Computed values

When CoRh3Bi4P4 [P1, no. 1] (ε_biax = -3% in the (100) plane) is calculated with CHGNet 0.3.0 (machine-learned potential), the energy relative to the unstrained cell is 7.944 meV/atom and the mean in-plane stress, positive in tension is -2.208 GPa.
We ran r2SCAN meta-GGA on Eu5Sn3S12 [Pmc21, no. 26] and found that its electrons per atom (filled shells, S 3p) is 4.6 and its band centre from the Fermi level (filled shells, S 3p) is -2.69 eV.
We ran PBEsol+DMFT on RuBi6O12 [R-3, no. 148] and found that its largest lasting moment of a d shell in the paramagnet is 1.460 μB, its largest instantaneous moment of a d shell is 2.144 μB and its mass enhancement of the quasiparticles is 2.225.
When a P-on-Ga antisite (P_{Ga}) in Ga7AlP8 [F-43m, no. 216] (at (0, 0, 0), Wyckoff 4a) is calculated with r²SCAN with HSE06 band edges, the emission width at 300 K (hole capture at charge 0) is 0.26 eV.